DFT results

1. CaMg₂Ge₂ in I4/mmm, with the lattice vectors of BaMg₂Ge₂: HSE theoretical band-gap energy 0.00 eV
2. W₂Mo in P3̄m1: r²SCAN theoretical band-gap energy 0.00 eV
3. strontium cobalt tungstate in Fm3̄m, -0.8% biaxial strain parallel to (001): GGA-PBEsol theoretical band-gap energy 0.00 eV
4. Cs2Li4WO6 in P-3m1: HSE theoretical band-gap energy 4.61 eV
5. GeSi2 in Pmna, (001) surface, 5.5 Å film, hydrogen-capped: r²SCAN theoretical band-gap energy 2.10 eV
6. strontium hydride bromide in P4/nmm: r²SCAN+rVV10 theoretical band-gap energy 4.15 eV
7. MgZnW₂N₄ in P3̄m1: HSE theoretical band-gap energy 1.39 eV
8. CdHgZn₂Te₄ in Cm: HSE06@PBE theoretical band-gap energy 1.10 eV